Computed values

We ran PET-OMat-S (machine-learned potential) on MnCoTe in F-43m and found that its unit-cell volume is 203.0 Å³ and its number of formula units Z is 4.
We ran PBEsol on Sn2CaBaO6 in P4/mmm, tetragonal and found that its cell volume is 135.6 Å³ and its number of formula units Z is 1.